{"formula": "monoclinic Ra₂Rb₂O₃", "sg": "#12", "xc": "r²SCAN", "r2SCAN gap without the coupling [eV]": 0.91}
{"formula": "Rb2KAg3P2", "sg": "R-3m", "xc": "r²SCAN", "r2SCAN gap without the coupling [eV]": 1.64}